formula, space group, case, theory, remark, result
La6WO12, R-3, "Mg on La's site, in the growth that favours it most", r2SCAN with HSE06 band edges, -, energy of defect formation with the Fermi level at the gap centre 1.16 eV
BaGeO3(001) (P2_12_12_1) on LaCuO2(11-20) (R-3m), -, -, r2SCAN+rVV10, -, interface separation energy 0.69 J/m²; shortest nearest-neighbor distance across the interface 2.56 angstrom; interface dipole potential step ΔV -0.53 eV
Cu2AgNi, "P2/m, #10", -, revTPSS, doubtful: it includes the strain energy of another functional's geometry, heat of formation 0.15 eV per atom
Ni3Zn2Ge, P-3m1, -, DFT (r2SCAN), -, bulk modulus 173 GPa
Ti3CrCu2S8, "R-3m, #166", -, DFT (r2SCAN), -, average Bader charge of Cu 0.62 e; average Bader charge of Cr 1.40 e; average Bader charge of Ti 1.82 e; average Bader charge of S -1.01 e
InSc3O6, "R-3, #148", -, DFT (r2SCAN), -, bulk modulus 177 GPa
AlCuSeS, "Cc, #9", -, DFT (r2SCAN), -, cv at 298 K 0.442 kJ/(kg K)
Cu3Sr2O5, "Immm, #71", -, DFT (r2SCAN), -, ΔE_hull 46 meV atom⁻¹; cohesive energy 4.61 eV per atom; ρ_calc 5.99 g/cm^3
Al4ZnAg, "C2/m, #12", -, DFT (r2SCAN), -, closest Zn–Al contact distance 2.76 angstrom; closest Ag–Al contact distance 2.79 angstrom
ZnMg3O4, "Cm, #8", holes, HSE06 + SOC, -, maximum power factor divided by relaxation time at 300 K 19 ×10¹⁰ W/(m K² s); maximum power factor divided by relaxation time at 600 K 38 ×10¹⁰ W/(m K² s); maximum power factor divided by relaxation time at 900 K 49 ×10¹⁰ W/(m K² s)
La8Te11S, "C2, #5", -, hybrid DFT (HSE06), -, mean atomic volume 40.5 Å^3/atom
V2TiZrN4, "Pmmm, #47", -, hybrid DFT (HSE06), -, electronic density of states near the Fermi level (within about 0.2 eV) 0.449 states/eV per atom
InGa3Se4, P2/m, "sheet, 2 layers", r2SCAN+D3(BJ), -, theoretical E_gap 1.82 eV
Ga5P3Se3, "Pmm2, #25", "selenium-on-gallium antisite defect (Se_{Ga}), site 2h at 0.5 0.16 0.5, in the growth that favours it most", r2SCAN with HSE06 band edges, further charges may be stable, defect formation energy at the valence band maximum (q = +1) 2.82 eV; defect formation energy at the valence band maximum (q = 0) 2.96 eV; defect formation energy at the valence band maximum (q = -1) 3.30 eV; defect formation energy at the valence band maximum (q = -2) 4.89 eV; defect formation energy at the valence band maximum (q = -3) 6.39 eV
Y2B3C2, Cmmm, C 1s core level, hybrid DFT (HSE06), -, EB referred to the Fermi level 281.79 eV
TiVNi, P4/nmm, -, DFT (r2SCAN), -, optical absorption per unit volume of a small spherical particle in water between 400 and 700 nm 10 μm²/μm³; optical absorption per unit volume of a small spherical particle in water between 700 and 1350 nm 4.6 μm²/μm³